{"formula": "Al3In4N4P3", "sg": "Imm2, orthorhombic", "xc": "rev-vdW-DF2", "unit-cell volume (28 atoms) [Å³]": 488.5}
{"formula": "Si2GeSn", "sg": "R3m", "xc": "GGA-PBEsol", "volume of the conventional unit cell (hexagonal axes) [Å³]": 289.1, "number of formula units Z": 3}
{"formula": "TaW3S2Se6", "sg": "Pm", "xc": "GFN1-xTB (tight binding)", "cell volume (Z = 1) [Å³]": 216.6, "volume per atom [Å³]": 18.05}
{"formula": "SnSi3C2Ge2", "sg": "Amm2, orthorhombic", "xc": "r²SCAN", "unit cell volume [Å³]": 262.2, "number of formula units Z": 2}
{"formula": "Cs2SnBrClI4", "sg": "I4mm, tetragonal", "xc": "r²SCAN", "cell volume V (18 atoms) [Å³]": 768.8}
{"formula": "Mn2Ge", "sg": "Fmmm, orthorhombic", "xc": "r²SCAN", "unit cell volume (Z = 8) [Å³]": 366.7, "volume per atom [Å³]": 15.28}
{"formula": "AuGaS2", "sg": "Cc, monoclinic", "xc": "r²SCAN", "conventional cell volume [Å³]": 350.7, "number of formula units Z": 4}
{"formula": "MnAl", "sg": "Pm-3m", "xc": "HSE", "cell volume V (Z = 1) [Å³]": 29.91}
{"formula": "C15 LaPt2", "sg": "Fd-3m, cubic", "xc": "GGA-PBE", "unit-cell volume [Å³]": 487.0, "number of atoms in the cell": 24, "volume per atom [Å³]": 20.29}
{"formula": "Ni2GeSi", "sg": "Pmm2", "xc": "GGA-PBEsol", "volume of the conventional unit cell [Å³]": 48.41, "number of formula units Z": 1}
{"formula": "VMoB3", "sg": "C2/m, monoclinic", "xc": "GGA-PBEsol", "volume of the unit cell [Å³]": 348.0, "number of atoms in the cell": 40, "volume per atom [Å³]": 8.701}
{"formula": "AuSn2", "sg": "Fm-3m", "xc": "SevenNet-l3i5 (machine-learned potential)", "volume of the unit cell (12 atoms) [Å³]": 314.2, "volume per atom [Å³]": 26.19}